Calculated properties

Within r²SCAN, Sc2Pd2Al3 [C2/m] is found to have an average atomic basin volume of scandium from Bader analysis of 11.9 Å^3, an average atomic basin volume of palladium from Bader analysis of 29.6 Å^3 and an average atomic basin volume of aluminum from Bader analysis of 13.1 Å^3.
Al4Mo [Cm] was studied in r2SCAN+SOC, where its electronic DOS in a window of about ±0.4 eV centered on the Fermi energy equals 0.326 states/eV per atom.
Within r2SCAN+rVV10 and r2SCAN, HgAg2SiSe3S [Cm] is found to have a main Raman peak position of 168 cm⁻¹, an area percentage of the strongest Raman peak of 25, a Raman efficiency dS/dΩ of the most intense line of 3700 ×10⁻⁹ per cm per sr, a total Raman scattering efficiency of 15000 ×10⁻⁹ per cm per sr and an average high-frequency dielectric constant ε∞ of 8.11.
Al3Ga4PAs6 [R3m] (uniaxial [0001] strain of +3%) was studied in DD-r2SCANH, where its calculated lowest direct band-gap energy E_dir equals 1.683 eV.
Within r²SCAN, NbYSr2O6 [C2/m] is found to have an electric field gradient (EFG) Vzz at niobium nuclei of -1.45 ×10²¹ V/m², an EFG asymmetry parameter η at the Nb site of 0.82, a Nb quadrupolar coupling constant CQ (absolute value) of 11.2 MHz and a highest ν_NQR(Nb) of 1.77 MHz.
YbSe4Br6 [P-1] was studied in r2SCAN+rVV10, where its site-resolved magnetic moment (Yb) equals 0.63 Bohr magnetons.
GaN was studied in vdW-DF3-opt2, where its calculated bandgap energy equals 1.79 eV. In experiments on GaN (P63mc), the band gap is 3.4 eV (2H).
Within r²SCAN, Sn4Pd3IrSc2 [P-4m2] is found to have a reflectance at a wavelength of 450 nm of 55 %, a reflectance at a wavelength of 550 nm of 55 %, a reflectance at a wavelength of 633 nm of 58 % and a reflectance at a wavelength of 650 nm of 58 %.
Within optB86b-vdW, Sc2Ba3O6 [I4/mmm] is found to have a density ρ of 5.43 g/cm³ and an energy relative to competing phases of -10 meV atom⁻¹.
GaBa2SbO [P2_1/m] was studied in r2SCAN+rVV10, where its shear elastic modulus equals 20.8 GPa, its Young's modulus equals 52.7 GPa, its Poisson ratio (ν) equals 0.27, its density ρ equals 5.36 g/cm³, its K equals 37.2 GPa and its elastic anisotropy (universal index) equals 0.95.
Within r2SCAN+rVV10, PtLa6S5 [C2/m] is found to have an interband ε2 at 3 eV of 4.0 and an interband ε2 at 5 eV of 5.1.
Within HSE, LiAg3Ru2O6 [C2/m] is found to have a calculated Eg^dir of 1.43 eV.
Within r²SCAN, CdCu2GeTe2Se2 [Fmm2] is found to have a Γ-point frequency of the computational cell's topmost phonon branch of 240.9 cm⁻¹.
PdMgY2O6 [P2_1/c] was studied in r²SCAN, where its calculated Eg^dir equals 2.14 eV.
PdPtIn2 [Fm-3m] was studied in r²SCAN, where its mean Bader charge on palladium atoms equals -0.49 e, its mean Bader charge on platinum atoms equals -1.08 e and its mean Bader charge on indium atoms equals 0.78 e.
Within r²SCAN, Pa2BiRb3O9 [P-3m1] is found to have a 6d orbital population per Pa atom (occupied states) of 1.7, an occupied Pa 6d band centre relative to the VBM of -2.56 eV, a 5f orbital population per Pa atom (occupied states) of 1.5, an occupied Pa 5f band centre relative to the VBM of -1.52 eV, a 2p orbital population per O atom (occupied states) of 4.8 and an occupied O 2p band centre relative to the VBM of -1.57 eV.
Sc3NiPd2 [P-3m1] was studied in r²SCAN, where its hyperbolic window width equals 0.00 eV and its mean imaginary dielectric constant ε₂ due to interband transitions at wavelengths of 800 to 2500 nm equals 9.6.
Within LDA, Y2La3Cd [P4/mmm] is found to have an electronic DOS in a window of about ±0.2 eV centered on the Fermi energy of 1.399 states/eV per atom.
GaAuCu2Te4 [I-42m] was studied in r2SCAN+rVV10, where its Cu–Te nearest-neighbor distance equals 2.53 Å, its Ga–Te nearest-neighbor distance equals 2.63 Å and its Au–Te nearest-neighbor distance equals 2.68 Å.
Cd2Tl2TeO6 [C2/m] was studied in r²SCAN, where its 6s orbital population per Tl atom (occupied states) equals 1.7, its occupied Tl 6s band centre relative to the VBM equals -3.66 eV, its 6p orbital population per Tl atom (occupied states) equals 0.7, its occupied Tl 6p band centre relative to the VBM equals -3.42 eV, its 4d orbital population per Cd atom (occupied states) equals 9.9 and its occupied Cd 4d band centre relative to the VBM equals -6.90 eV.
Within HSE, Al2AuPdTa2 [C2/m] is found to have a frequency of the lowest Γ-point optical mode (negative values denote imaginary frequencies) of 60.20 cm⁻¹.
PdV2SrSe8 [P-3] was studied in vdW-DF-cx, where its volume equals 24.6 A^3/atom.
NaPb4LaSe6 [I41/amd] (temperature: 600, bands: hse06, carriers: holes, doping: 19) was studied in strained cells' levels (r2SCAN, without spin-orbit coupling), where its deformation potential constant for holes equals 2.2 eV.
MnGa2S4 [I-4] was studied in r²SCAN, where its B/G equals 1.83, its longitudinal acoustic velocity equals 4.69 km/s, its speed of sound (transverse waves) equals 2.64 km/s, its Debye velocity equals 2.94 km/s, its Debye characteristic temperature equals 313 K and its amorphous limit of the lattice thermal conductivity equals 0.71 W/(m·K).